Fm-3m Cu(111) on I41/amd LuPO4(100) by r2SCAN+rVV10 (remark: this method failed a lab check: work of separation) → ideal work of separation (W_sep) 0.78 J m⁻²
triclinic BaIn(BF4)F2 in P1, n-type conduction by HSE06 + SOC → max. power factor/τ (T = 300 K) 3.7 ×10¹⁰ W/(m K² s), max. power factor/τ (T = 600 K) 12 ×10¹⁰ W/(m K² s), max. power factor/τ (T = 900 K) 21 ×10¹⁰ W/(m K² s)
trigonal AgMgGaF6 in P-31c, strontium-for-silver substitution, Δμ at the growth limit of lowest defect ΔHf by r2SCAN with HSE06 band edges (remark: further charges may be stable) → energy of formation for net charge +1 with the electron chemical potential at the VBM -1.33 eV, energy of formation for net charge -1 with the electron chemical potential at the VBM 6.75 eV
monoclinic Fe4Pd5Pt2 in C2/m by r2SCAN + SOC → net spin magnetization 1.14 T
trigonal Rb3MoCl6 in P-31c by r2SCAN+U+rVV10 → on-site magnetic moment m_Mo 2.18 μ_B
trigonal KCeCdCl6 in P-31c by r2SCAN+U → magnetic polarization J 0.040 T
tetragonal SrCa2SnO in P4/mmm by DFT (r2SCAN) → principal component of the electric field gradient at the strontium site -5.57 ×10²¹ V/m², quadrupole asymmetry parameter for strontium 0.00, magnitude of the Sr quadrupole coupling constant 41.1 MHz, highest Sr NQR frequency 6.84 MHz, principal component of the electric field gradient at the calcium site -3.18 ×10²¹ V/m², quadrupole asymmetry parameter for calcium 0.02
cubic TaMnFeGe in F-43m, p-type conduction by r2SCAN + SOC (remark: The undoped crystal's own electrons and holes change the coefficient by 10 μV/K or more up to 10¹⁸ per cm³ at 600 K and up to 10¹⁹ at 900 K, and the second set's often at heavier doping and lower temperature too. Those values hang on the gap, and on giving electrons and holes the same relaxation time. HSE06 gives these bands a gap of 1.21 eV) → max. power factor/τ (T = 300 K) 8.4 ×10¹⁰ W/(m K² s), max. power factor/τ (T = 600 K) 27 ×10¹⁰ W/(m K² s), max. power factor/τ (T = 900 K) 56 ×10¹⁰ W/(m K² s)